Simulation summary

Q: What does AM05 give for SnZnCu2SeTe3 (Cm) (+3% (001) biaxial strain, out-of-plane dimension fixed)?
A: The density of states within about 0.2 eV of the Fermi energy is 0.112 states/eV per atom.

Q: What does r2SCAN+rVV10 give for AlGa2Mn3 (Cmmm) ([010], [001] shear strain component = +3%)?
A: The density of states within about 0.2 eV of the Fermi energy is 0.443 states/eV per atom, the spin polarization P close to the Fermi level is -34.68 %, the maximum spin magnetic moment on a single atom is 2.964 Bohr magnetons, the elastic strain energy is 3.778 meV per atom and the shearing stress is 3.073 GPa.